Calculated properties

1. LaTa3O9 (space group Pnma): r²SCAN unit cell volume 634.4 Å³, number of formula units Z 4, volume per atom 12.20 Å³
2. trigonal InAl4BAs6 (space group P3m1, trigonal): r²SCAN unit cell volume 267.7 Å³, number of atoms in the cell 12